Computed values

## LaY3Si4 [Cm], Cm-ordered, unlike-pair fraction 44%
HSE06 results
mean density of states in a window of roughly ±0.4 eV centred on E_F: 0.496 states/eV per atom

## MnCo2Ni9 [I4/mmm], I4/mmm-ordered, unlike-pair fraction 67%
PBEsol results
mean density of states in a window of roughly ±0.4 eV centred on E_F: 1.222 states/eV per atom
spin polarization P close to the Fermi level: -55.91 %
modulus of rigidity (Hill average): 111.3 GPa
Hill-averaged Young's modulus: 286.4 GPa
largest normal-mode wavenumber at the simulation cell's Brillouin-zone center: 306.4 cm⁻¹
largest local magnetic moment (spin contribution): 3.159 Bohr magnetons

## TaNb11 [Immm]
HSE06 results
mean density of states in a window of roughly ±0.4 eV centred on E_F: 1.199 states/eV per atom

## TaO [I-4m2], on the lattice of VO
PBEsol results
mean density of states in a window of roughly ±0.4 eV centred on E_F: 0.779 states/eV per atom

## Au4AgIn [Cmmm]
PBEsol results
mean density of states in a window of roughly ±0.4 eV centred on E_F: 0.281 states/eV per atom

## BaSrCd4Ag2Zn2 [Amm2]
HSE06 results
mean density of states in a window of roughly ±0.4 eV centred on E_F: 0.501 states/eV per atom
modulus of rigidity (Hill average): 14.03 GPa
Hill-averaged Young's modulus: 37.73 GPa
largest normal-mode wavenumber at the simulation cell's Brillouin-zone center: 163.8 cm⁻¹
ΔH_mix relative to BaCd2AgZn (I4mm) and SrCd2AgZn (I4mm): 0.683 meV atom⁻¹
polycrystalline Poisson's ratio ν (Hill average): 0.344

## rock-salt HfC [Fm-3m], Sr substituting for Hf (SrHf), 1 of 16 replaced
r2SCAN results
mean density of states in a window of roughly ±0.4 eV centred on E_F: 0.215 states/eV per atom

## Y2MnIr4Si3 [P-4m2], neutral Ir vacancy (VIr) (site 1 of 3), cell size N_atoms = 30
HSE06 results
remark: not the ground state
mean density of states in a window of roughly ±0.4 eV centred on E_F: 0.423 states/eV per atom
spin polarization P close to the Fermi level: 0.31 %
total spin moment per cell: 11.51 Bohr magnetons
largest local magnetic moment (spin contribution): 4.073 Bohr magnetons

## Co2ZnSi [Cmmm]
HSE06 results
mean density of states in a window of roughly ±0.4 eV centred on E_F: 0.355 states/eV per atom

## Pt4NiAl2Co3 [Amm2]
HSE06 results
mean density of states in a window of roughly ±0.4 eV centred on E_F: 0.204 states/eV per atom
spin polarization P close to the Fermi level: -4.66 %
largest local magnetic moment (spin contribution): 2.432 Bohr magnetons

## Zr2TiPt4Si4 [Immm], +2.4% uniaxial strain parallel to [010]
vdW-DF3-opt2 results
mean density of states in a window of roughly ±0.4 eV centred on E_F: 0.417 states/eV per atom

## Al3InNPAs2 [Amm2]
TM results
mean density of states in a window of roughly ±0.4 eV centred on E_F: 0.158 states/eV per atom

## TaW3S4Se4 [Imm2], -2.4% (010) biaxial strain
HISS results
mean density of states in a window of roughly ±0.4 eV centred on E_F: 0.223 states/eV per atom

## Ta9Sn2Pb [C2/m]
vdW-DF-C09 results
mean density of states in a window of roughly ±0.4 eV centred on E_F: 0.709 states/eV per atom

## ordered Sn0.1875Ge0.0625Si0.75 [Cm], In substituting for Sn (InSn) (next to 3 Si and 1 Sn), 1 of 9 replaced
HSE06 results
remark: doubtful: the average over energy may be far from the value at the Fermi level itself, and can even change the other way
mean density of states in a window of roughly ±0.4 eV centred on E_F: 0.043 states/eV per atom

## CaCo2BP [I4mm], Fe substituting for Co (FeCo), 1 of 10 replaced
PBEsol results
mean density of states in a window of roughly ±0.4 eV centred on E_F: 0.443 states/eV per atom